## LiNbO3-type lithium tantalate
SevenNet-l3i5+D3(BJ) (machine-learned potential) results
unit cell volume (hexagonal axes, Z = 6): 318.8 Å³
volume per atom: 10.63 Å³

## PbHo2Te4 (Pnma, orthorhombic)
r²SCAN results
cell volume (28 atoms): 957.6 Å³
volume per atom: 34.20 Å³

## ordered Hg0.4Cd0.6S0.8Se0.2 (R3m, rhombohedral)
WC results
cell volume V (hexagonal axes, 30 atoms): 785.0 Å³
volume per atom: 26.17 Å³

## Ti3VCN3 (Amm2)
GGA-PBE results
cell volume: 151.8 Å³
number of atoms in the cell: 16

## FeB-type TiSi (Pnma)
SevenNet-l3i5 (machine-learned potential) results
unit-cell volume: 119.4 Å³
number of formula units Z: 4

## Ge3S3SeTe2 (P31m)
rev-vdW-DF2 results
cell volume (9 atoms): 212.5 Å³

## NiCu2Al5 (R3m, rhombohedral)
r²SCAN results
conventional cell volume (hexagonal axes): 351.8 Å³
number of formula units Z: 3
volume per atom: 14.66 Å³

## LaAgO2 (R-3m, rhombohedral)
r²SCAN results
unit-cell volume (hexagonal axes): 233.3 Å³
number of atoms in the cell: 12

## CdC2N2S2 (C2/c, monoclinic)
GGA-PBEsol results
cell volume V: 520.8 Å³
number of atoms in the cell: 28
volume per atom: 18.60 Å³

## HgMg3S3Se (P3m1, trigonal)
PET-OMat-S (machine-learned potential) results
unit-cell volume: 199.3 Å³
number of formula units Z: 1
volume per atom: 24.91 Å³

## Na3FeS3 (P21/c, monoclinic)
r²SCAN results
unit cell volume (Z = 4): 610.7 Å³

## K (Im-3m)
PET-OMat-S (machine-learned potential) results
volume of the conventional unit cell: 145.7 Å³
number of atoms in the cell: 2